DFT results

When monoclinic La6Bi3As2Se (space group C2/m) is calculated with r2SCAN+rVV10, the EF-referenced center of mass of the occupied Bi 6p partial DOS is -1.98 eV, the arsenic 4s occupation number per atom is 1.5, the EF-referenced center of mass of the occupied As 4s partial DOS is -10.36 eV, the arsenic 4p occupation number per atom is 3.8, the EF-referenced center of mass of the occupied As 4p partial DOS is -2.46 eV and the selenium 4p occupation number per atom is 4.6. When Ba2GeSbAs (space group P21/m) is calculated with r2SCAN+rVV10, the EF-referenced center of mass of the occupied As 4p partial DOS is -1.95 eV. When rhombohedral Y8Te4SeS3 (space group R-3m) is calculated with r2SCAN+rVV10, the EF-referenced center of mass of the occupied Se 4p partial DOS is -5.45 eV, the sulfur 3p occupation number per atom is 4.6 and the EF-referenced center of mass of the occupied S 3p partial DOS is -5.76 eV.